Simulation summary

- In6ZrSc5 (#71): r²SCAN formation enthalpy -0.53 eV/atom
- MgCaGeSiN4 (#82), 1/1 superlattice: PET-OMat-S (machine-learned potential) formation enthalpy -0.91 eV/atom